DFT results

- Sc2CoCuSn2 (P3m1): DFT-r2SCAN V/N 18.9 Å^3/atom